DFT results

BaSrZn₅ [Pnma] / r²SCAN / E_hull: 13 meV per atom / cohesion energy: 1.83 eV per atom / density of states at the Fermi energy: 0.41 per eV per atom / unrenormalized Sommerfeld coefficient γ0: 6.79 mJ/(mol K²) / calculated density: 5.66 g cm⁻³
YbB₂O₄ [Pbcn] / r²SCAN / entropy of lattice vibrations at 50 K: 13.3 J/(mol K) / entropy of lattice vibrations at 100 K: 40.6 J/(mol K) / entropy of lattice vibrations at 200 K: 87.5 J/(mol K) / entropy of lattice vibrations at 298 K: 125.3 J/(mol K) / entropy of lattice vibrations at 600 K: 213.5 J/(mol K) / entropy of lattice vibrations at 1000 K: 291.9 J/(mol K)